Computed values

Crystal, Symmetry, Method, HSE06 direct–fundamental gap difference including SOC [eV], HSE06 band gap reduction due to spin-orbit coupling [eV]
cubic ordered Mg0.25Hg0.75Te, "P-43m, no. 215", HSE06 with spin-orbit coupling, 0.00, 0.29